| compound | symmetry | method | perceptual lightness L* | CIE 1976 a* coordinate | colour coordinate b* | C* value in CIELAB color space |
|---|---|---|---|---|---|---|
| Ag7Sb | Fm-3m | r2SCAN | 90 | 1 | 7 | 7 |
| Bi1 Ce1 N2 Np1 | I4mm | r2SCAN | 69 | 4 | 7 | 8 |
| Au1 Ga1 Mg1 Y1 | F-43m | r2SCAN | 82 | -4 | 1 | 4 |
| Se7 Y4 | P-42m | r2SCAN | 49 | -4 | -11 | 12 |
| Cu2 Ga3 Ti1 | Cmmm | r2SCAN | 77 | 1 | -2 | 3 |
| Sn3 Sr4 Tl1 | Pmm2 | r2SCAN | 75 | -3 | 1 | 3 |
| Cu9 Mg2 Zr1 | R-3m | r2SCAN | 86 | 0.00 | 7 | 7 |
| C2 Ga1 In1 Zr4 | P-6m2 | r2SCAN | 75 | -1 | 2 | 3 |